DFT results

Q: What does HSE06+D3 give for Hg2Te2Se3S (Cm)?
A: The unit cell volume is 436.8 Å³ and the number of formula units Z is 2.